At the r2SCAN+rVV10 level, CoSi2(110)/monolayer MoSSe (S side down) shows a rigid work of separation of 0.887 J/m^2, an interfacial separation d_int of 2.448 Å, a work function Φ of the contact of 5.047 eV and a ΔE_vac on adding the sheet of -0.853 eV.